DFT results

r2SCAN predicts that LuOsGa3 in Pm-3m has a cell volume of 253.2 Å³, a number of atoms in the cell of 15 and a volume per atom of 16.88 Å³.
PBEsol gives RuRh2Zn in I-4m2 a cell volume V (Z = 2) of 106.9 Å³ and a volume per atom of 13.36 Å³.
r²SCAN+U predicts that spinel cobalt(IV) oxide has a volume of the conventional unit cell of 493.4 Å³ and a number of formula units Z of 16.
PBEsol gives Ba2Lu4O9Sr in #146 a conventional cell volume (hexagonal axes) of 750.1 Å³ and a number of formula units Z of 3.
PET-OMat-S (machine-learned potential) predicts that BeS5Zn4 in #160 has a unit cell volume (hexagonal axes) of 571.6 Å³ and a number of atoms in the cell of 30.
SCAN predicts that elemental silicon-III has a unit cell volume of 291.0 Å³ and a number of atoms in the cell of 16.
r²SCAN+U gives VOF2 in I41 a unit cell volume of 577.0 Å³ and a number of atoms in the cell of 32.
PET-MAD-S 1.6+D3(BJ) (machine-learned potential) gives CCs in #62 a cell volume of 493.0 Å³ and a number of formula units Z of 8.
PBEsol predicts that K2NaLiZn2Te4 in C222 has a volume of the unit cell (20 atoms) of 579.5 Å³.
HSE06 gives InLu2OSc in #123 a volume of the unit cell of 96.84 Å³ and a number of formula units Z of 1.
LDA gives rock-salt caesium bromide in #225 a unit cell volume (8 atoms) of 352.5 Å³.
r2SCAN gives Ga2Al2N3As in Cm a cell volume V (16 atoms) of 216.1 Å³ and a volume per atom of 13.51 Å³.
revPBE predicts that Ta2O5 (ditantalum pentoxide) in #65 has a cell volume V of 199.9 Å³ and a number of atoms in the cell of 14.
r2SCAN gives CdSiP2 (cadmium silicon diphosphide) in #33 a unit cell volume (Z = 4) of 341.1 Å³.
PET-OMAD-S (machine-learned potential) gives Ge2InSrZn in #44 a cell volume of 225.1 Å³ and a number of atoms in the cell of 10.
PBEsol gives F2O4Pb2S in #15 a conventional cell volume of 517.1 Å³ and a number of atoms in the cell of 36.
r2SCAN gives Pd3Sb in #82 a cell volume of 545.0 Å³ and a number of formula units Z of 8.
r2SCAN predicts that TlReO4 (thallous perrhenate) in #141 has a cell volume V of 501.8 Å³ and a number of formula units Z of 4.
r2SCAN gives Ga7Ni6 in #148 a volume of the conventional unit cell (hexagonal axes, Z = 3) of 487.1 Å³ and a volume per atom of 12.49 Å³.
EAM (force field) gives Mo3Ti in #11 a volume of the unit cell of 128.2 Å³ and a number of formula units Z of 2.
B3LYP+SOC gives CsCuC2 in P4/mmm a unit-cell volume of 121.0 Å³ and a number of formula units Z of 1.
r²SCAN+SOC gives LaTe4Tl2Y in #10 a unit cell volume of 291.8 Å³ and a number of formula units Z of 1.
PET-OMat-S (machine-learned potential) gives CrB-type niobium monoboride a volume of the conventional unit cell of 92.60 Å³ and a number of formula units Z of 4.
PET-OMAD-S (machine-learned potential) gives CaMg2Y3 in #123 a unit-cell volume (6 atoms) of 176.9 Å³.
r2SCAN predicts that B4Mo4Tl in #71 has a volume of the conventional unit cell of 436.3 Å³, a number of formula units Z of 4 and a volume per atom of 12.12 Å³.
r²SCAN+D3(BJ) predicts that Sb2Se3 (diantimony triselenide) in #164 has a unit cell volume of 137.5 Å³ and a number of atoms in the cell of 5.
PBE gives Al4Mn4Sr3 in #217 a cell volume V (22 atoms) of 495.7 Å³.
r²SCAN+rVV10 predicts that CdSb2Sn2 in #166 has a volume of the unit cell (hexagonal axes) of 426.4 Å³ and a number of formula units Z of 3.
r2SCAN predicts that Ag5Ca6Cu in #65 has a unit cell volume of 589.2 Å³ and a number of formula units Z of 2.
HSE06 predicts that Ba3SiO in R-3 has a volume of the unit cell (hexagonal axes, Z = 6) of 1015 Å³.
r2SCAN predicts that NaPd6Si4 in P-6m2 has a unit-cell volume of 166.2 Å³ and a number of formula units Z of 1.
r2SCAN gives Cr3Sb2V3 in #155 a conventional cell volume (hexagonal axes, Z = 3) of 336.0 Å³.